First-principles data

PaBi2K3O9 (space group P-3m1)
functional: r2SCAN
electron effective mass m*: 0.26 m₀

Ir2Y3Si2 (space group Cmcm)
functional: r2SCAN
resistivity–mean free path product along the worst axis: 60.7 ×10⁻¹⁶ Ω m²